BaGeAs2O8 (C2/m) by r²SCAN -> unit-cell volume (Z = 2) 336.8 Å³
NaLiBa2B12Se2 (C2/m) by r²SCAN -> unit-cell volume 1077 Å³, number of formula units Z 4
hexagonal LiO (P63/mmc) by PET-MAD-S 1.6 (machine-learned potential) -> unit-cell volume 63.04 Å³, number of atoms in the cell 8
Ca4Ga5As (P21/m) by r²SCAN -> unit-cell volume (Z = 4) 908.8 Å³, volume per atom 22.72 Å³
AlCrF6 (Fm-3m) by r2SCAN+U -> unit-cell volume (Z = 4) 406.1 Å³
Hf2ZrGeO8 (I-42m) by r2SCAN+rVV10 -> unit-cell volume 259.2 Å³, number of atoms in the cell 24
CuSnSeS2 (C2/m) by rVV10 -> unit-cell volume (20 atoms) 476.6 Å³
boron monosulfide (P63mc) by LDA -> unit-cell volume 45.06 Å³, number of atoms in the cell 4
LiUO3Cl (Imma) by r2SCAN+rVV10 -> unit-cell volume (24 atoms) 439.9 Å³, volume per atom 18.33 Å³
NbLi7 (Fm-3m) by HSE06 -> unit-cell volume (32 atoms) 594.5 Å³
Cs2PdF3Cl (Amm2) by HSE06 -> unit-cell volume (Z = 2) 383.3 Å³
Li2ScTiO4 (Imm2) by r2SCAN+U -> unit-cell volume 154.6 Å³, number of formula units Z 2
BaMgCdSb2 (F222) by MACE-MPA-0 (machine-learned potential) -> unit-cell volume (Z = 4) 635.3 Å³
Cu2GaAsSe4 (I-42m) by mBEEF -> unit-cell volume (16 atoms) 371.5 Å³, volume per atom 23.22 Å³
Ga2SeTe2 (R-3m) by optB88-vdW -> unit-cell volume (hexagonal axes, 15 atoms) 393.4 Å³
Ti3Ru5Al4 (Pmm2) by PBEsol -> unit-cell volume 167.4 Å³, number of atoms in the cell 12
HgBe3S3Se (Pmm2) by LDA -> unit-cell volume 134.6 Å³, number of atoms in the cell 8, volume per atom 16.83 Å³
CaAg6Ga4 (P-6m2) by r²SCAN -> unit-cell volume (Z = 1) 205.6 Å³, volume per atom 18.69 Å³
PaSiSe (Immm) by r²SCAN -> unit-cell volume (12 atoms) 288.8 Å³
AsGaO3 (P4mm) by rev-vdW-DF2 -> unit-cell volume (Z = 1) 59.45 Å³, volume per atom 11.89 Å³
TlBiTe2 (R3m) by PET-OMat-S (machine-learned potential) -> unit-cell volume (hexagonal axes) 441.9 Å³, number of atoms in the cell 12, volume per atom 36.82 Å³
Ba2PbSb2 (Cmc21) by PET-OMat-S (machine-learned potential) -> unit-cell volume 814.3 Å³, number of atoms in the cell 20
Mg4AsBr4Cl (P-6) by r²SCAN -> unit-cell volume 275.9 Å³, number of formula units Z 1
C18H17ClFNOS (P21) by r2SCAN+rVV10 -> unit-cell volume (Z = 2) 803.2 Å³, volume per atom 10.04 Å³